CoIrScB2 (I-4m2) | MACE-MPA-0 (machine-learned potential) | volume of the conventional unit cell (10 atoms): 111.8 Å³
ZnFe2VN (P4/mmm) | GGA-PBEsol (remark: not the ground state) | volume of the conventional unit cell (Z = 1): 52.42 Å³